Computed values

Compound; Space group; Case; Method; Remark; Result
Sr₃PbO₄; Amm2; (100) plane strained biaxially by +4.5%; GGA-PBEsol; -; "min. optical phonon freq. at Γ (imag. as negative) 37.02 cm-1; orientationally averaged electronic relative permittivity εr,∞ 5.269; directionally averaged long-wavelength refractive index 2.295"
Ca₂TiTaO₆; P2₁/m; -; r²SCAN+U and HSE06; -; εs 26.6
Tl₂Au₂P₂Se₆; C2/m; -; r²SCAN+SOC; The undoped crystal's own electrons and holes change the coefficient by 10 μV/K or more up to 10¹⁸ per cm³ at 900 K, and the second set's often at heavier doping and lower temperature too. Those values hang on the gap, and on giving electrons and holes the same relaxation time. r2SCAN usually makes a gap too narrow. HSE06 gives these bands a gap of 1.55 eV; "intrinsic carrier conc. (T = 600 K) 1.7e+15 cm^-3; intrinsic carrier conc. (T = 900 K) 1.4e+17 cm^-3"
Ba₃MgAg₂; P4/mmm; in the Ca₃MgAg₂ lattice; HISS; -; theoretical electronic band gap 0.00 eV
SrMg₂BiSb; P3m1; -; r²SCAN and r²SCAN+rVV10; -; "max. EO coefficient rij 0.89 pm/V; largest EO figure of merit n³r 25.1 pm/V; largest n³r divided by the dielectric constant along the field 1.63 pm/V"
SbO2; P-1; -; r²SCAN; -; total magnetic moment per atom 0.00 μ_B/atom
BaZn₂F₇; P2₁/c; -; r²SCAN; -; "shortest Zn–F bond length 1.89 Å; shortest Ba–F bond length 2.61 Å"
Sr₆N₃BrF₂; P3̄m1; -; r²SCAN; -; conduction-band effective mass 0.42 m_0
V₅As; Cmmm; -; r²SCAN; -; "dNN(V–V) 2.53 Å; shortest V–As bond length 2.60 Å"
SrMg14FeO16; Pmmm; -; r²SCAN+U; -; "mean vibrational wavenumber of the Sr sublattice 216 cm-1; mean vibrational wavenumber of the Mg sublattice 319 cm-1; mean vibrational wavenumber of the Fe sublattice 237 cm-1; mean vibrational wavenumber of the O sublattice 414 cm-1"
LiCa₇Ge₃H₃; Pnma; boron-for-germanium substitution (B_Ge), Wyckoff 4c, x = 0.39, y = 0.25, z = 0.42; r²SCAN with HSE06 band edges; -; "unpaired electron number in the q = 0 state 1; unpaired electron number in the q = -1 state 0.00"
Cs₂VF₆; Immm; -; r²SCAN+U; without LO-TO splitting; top zone-centre optical mode 598 cm-1
KCu(HSeO₃)₂Br; P2/c; -; r²SCAN+U; -; total magnetic moment per atom 0.00 μ_B/atom
VRu₃Rh₂Ir₂; Fmmm; -; r²SCAN; -; total magnetic moment per atom 0.00 μ_B/atom
AgCu₂AsS₄; I4̄2m; silicon-for-arsenic substitution (Si_As); r²SCAN with HSE06 band edges; -; "(0/−) charge transition level above the VBM 0.04 eV; (0/−) charge transition level below the CBM 1.16 eV"
SrF4; C2/m; electrons; HSE06+SOC; The electrons are so heavy that they may hop rather than move in bands, which the calculation assumes; "peak thermoelectric power factor per relaxation time at 300 K 24 ×10¹⁰ W/(m K² s); peak thermoelectric power factor per relaxation time at 600 K 18 ×10¹⁰ W/(m K² s); peak thermoelectric power factor per relaxation time at 900 K 13 ×10¹⁰ W/(m K² s)"
SrHgCl6; P-1; -; HSE; -; "theoretical Eg (direct) 3.24 eV; theoretical SOC-corrected band gap 3.12 eV; theoretical lowest direct energy gap with spin–orbit effects 3.19 eV"
K3VO4; I-42m; +2% biaxial strain in the (001) plane, other dimensions held; r²SCAN; -; "ΔE vs. the undeformed cell 3.828 meV atom⁻¹; half-trace of the in-plane stress tensor (compression negative) 1.449 GPa"
Pb2CdSTe2; P-3m1; (11-20) surface, 13.0 Å film; HSE; doubtful: the cells may differ in a second way, such as a distortion that only some of them made, so their differences needn't come from the stated change; surface formation energy 0.16 J/m2
interface between Ni₃Pt and amorphous ZrO₂; -; -; r²SCAN; a learned potential made the glass; "Φm,vac (separated metal slab) 4.488 eV; rigid work of separation 1.968 J/m2"
TiN(100) [Fm3̄m]/Ba₂ZrS₄(001) [I4/mmm]; -; -; r²SCAN+rVV10; -; "shortest film–substrate distance 2.70 Å; interfacial dipole energy -0.337 eV"
Ag₂VO₂(AsO₄); P1̄; molybdenum-for-arsenic substitution (Mo_As); r²SCAN with HSE06 band edges; -; "zero-phonon line for hole capture in charge state 0 2.32 eV; Franck–Condon relaxation energy on hole trapping by the 0 charge state 0.56 eV; average phonon energy ⟨ħω⟩ for hole trapping at a defect of charge 0 71 meV; classical barrier for nonradiative hole capture in charge state 0 1.36 eV; photoluminescence peak energy for radiative recombination of a valence-band hole with the defect in charge state 0 1.75 eV; emission bandwidth at 300 K for hole capture by a center of charge 0 0.50 eV"
C₁₀H₁₀Br₆N₂O₂U; P1̄; -; r²SCAN+rVV10; -; "shortest N–H bond length 1.02 Å; shortest H–C bond length 1.08 Å; dNN(C–C) 1.38 Å; shortest U–O bond length 1.78 Å; shortest C–Br bond length 1.88 Å; shortest H–Br bond length 2.66 Å"
PbO (lead(II) oxide); Pnma; conduction-band electrons; r²SCAN+SOC; -; "peak thermoelectric power factor per relaxation time at 300 K 9.5 ×10¹⁰ W/(m K² s); peak thermoelectric power factor per relaxation time at 600 K 28 ×10¹⁰ W/(m K² s); peak thermoelectric power factor per relaxation time at 900 K 49 ×10¹⁰ W/(m K² s)"